Compound, Space group, Functional, Compression modulus [GPa]
Ta₄VC₂N₃, P3m1, SevenNet-0 (machine-learned potential), 273